Calculated properties

At the PET-OMat-S (machine-learned potential) level, Hf5Ni3 (space group P4/mmm) shows a cell volume of 140.2 Å³ and a number of formula units Z of 1.
At the SevenNet-l3i5 (machine-learned potential) level, HMnOCl (space group Cmc21) shows a unit cell volume (16 atoms) of 240.6 Å³ and a volume per atom of 15.04 Å³.
At the SevenNet-l3i5 (machine-learned potential) level, SnHfSiO6 (space group P2) shows a unit cell volume of 184.4 Å³, a number of formula units Z of 1 and a volume per atom of 20.49 Å³.
According to rVV10, wulfenite (PbMoO4) (space group I41/a) has a unit cell volume of 368.9 Å³ and a number of formula units Z of 4.
At the r2SCAN+rVV10 level, MoN2 (space group P63/mmc) shows a volume of the unit cell of 56.40 Å³ and a number of atoms in the cell of 6.
According to AM05, In8P4As3Sb (space group P3m1) has a cell volume (16 atoms) of 443.0 Å³.
According to LAK, Pt2Ga3 (space group P-3m1) has a conventional cell volume of 84.40 Å³, a number of atoms in the cell of 5 and a volume per atom of 16.88 Å³.
According to HSE06 hybrid DFT, Mg4HgSeTe4 (space group Imm2) has a unit cell volume of 652.8 Å³ and a number of atoms in the cell of 20.
According to r2SCAN+rVV10, Ti2VAl2 (space group Amm2) has a conventional cell volume (10 atoms) of 152.9 Å³ and a volume per atom of 15.29 Å³.
At the r2SCAN meta-GGA level, Ca3Tl4Al2 (space group C2/m) shows a cell volume of 474.7 Å³ and a number of atoms in the cell of 18.
At the r2SCAN meta-GGA level, cubic perovskite BaMoO3 shows a volume of the conventional unit cell (Z = 1) of 65.92 Å³.
At the PBE+U level, GdMn4B4 (space group P42/nmc) shows a unit cell volume (Z = 2) of 186.8 Å³.